Calculated properties

When monoclinic AgFeO2 (silver iron oxide) (C2/c) is calculated with r²SCAN+U, the total spin moment is 0.00 μB/formula unit.
We ran HISS on Nb2Mn (I4/mcm) and found that its total spin moment is 1.54 μB/formula unit.